First-principles data

Calculations on tetragonal LuLiF4 with r²SCAN (remark: without LO-TO splitting) yield a highest optical phonon frequency at Γ of 488 cm⁻¹.
Calculations on Ba2SrCa (P4mm) with PET-OMat-S (machine-learned potential) (remark: without LO-TO splitting) yield a highest optical phonon frequency at Γ of 121 cm⁻¹.
With LDA, we obtain for B2 AlNi (No. 221) (remark: without LO-TO splitting) a highest optical phonon frequency at Γ of 308 cm⁻¹.
With PBEsol, we obtain for La5YAu4In2 (I4mm) (on the lattice of La5YAu4Ag2) (remark: without LO-TO splitting) a highest optical phonon frequency at Γ of 156 cm⁻¹.
Calculations on tetragonal CoRh4V4 (No. 139) with PBEsol (remark: without LO-TO splitting) yield a highest optical phonon frequency at Γ of 296 cm⁻¹.
With PBEsol, we obtain for Ti4IrPt (P4/mmm) (remark: without LO-TO splitting) a highest optical phonon frequency at Γ of 345 cm⁻¹.
With r²SCAN, we obtain for monoclinic SnBa2OF6 (No. 9) (remark: without LO-TO splitting) a highest optical phonon frequency at Γ of 799 cm⁻¹.
With r²SCAN, we obtain for trigonal Ag2HfP2O8 (No. 147) (remark: without LO-TO splitting) a highest optical phonon frequency at Γ of 1208 cm⁻¹.
Calculations on monoclinic AlWO4 (No. 12) (ε_biax = -2% in the (001) plane) with HSE06 (remark: without LO-TO splitting) yield a highest optical phonon frequency at Γ of 927 cm⁻¹.
Calculations on BaLaGaS4 (P21/m) with r2SCAN+rVV10 (remark: has imaginary modes; without LO-TO splitting) yield a highest optical phonon frequency at Γ of 385 cm⁻¹.
With HSE06, we obtain for CrB-type ScSi (Cmcm) (-3% uniaxial strain along [010]) (remark: without LO-TO splitting) a highest optical phonon frequency at Γ of 419 cm⁻¹.
Calculations on triclinic Sb2Si2O7 (No. 2) with r²SCAN (remark: without LO-TO splitting) yield a highest optical phonon frequency at Γ of 1121 cm⁻¹.
Calculations on tetragonal ordered Ga0.5Al0.5N (No. 123) with r²SCAN (remark: without LO-TO splitting) yield a highest optical phonon frequency at Γ of 675 cm⁻¹.
With r2SCAN+U, we obtain for GaAlCrF6 (C2) (remark: without LO-TO splitting) a highest optical phonon frequency at Γ of 575 cm⁻¹.
Calculations on trigonal MgBa2H6 (No. 164) with r²SCAN (remark: without LO-TO splitting) yield a highest optical phonon frequency at Γ of 1231 cm⁻¹.
With PET-OMAD-S (machine-learned potential), we obtain for orthorhombic ordered Sn0.25Ge0.5Si0.25O2 (No. 71) (remark: without LO-TO splitting) a highest optical phonon frequency at Γ of 844 cm⁻¹.